| crystal | space group | case | method | result |
|---|---|---|---|---|
| rhombohedral Ra₃Mo₂O₆N₂ | R-3m | - | r²SCAN | hole mass (in the ab plane) 14 m_e; hole mass (along c) 3.1 m_e |
| BaLa2NiO5 | Immm | (100) surface, ending in BaLa2NiO5 over BaLa2NiO5, from the bulk band edges | HSE06 | surface ionization energy 4.3 eV |
| monoclinic Au₄SnSiBi₄ | Pm | +0.75% (001) biaxial strain | LDA | calculated band gap 0.0 eV |
| Mn2TiSi | P4/mmm | - | r²SCAN | density 6.12 g/cm³ |